ordered CdSe0.5S0.5 in Cmmm, No. 65 | Stillinger-Weber (force field) | unit cell volume: 459.3 Å³ | number of atoms in the cell: 16 | volume per atom: 28.71 Å³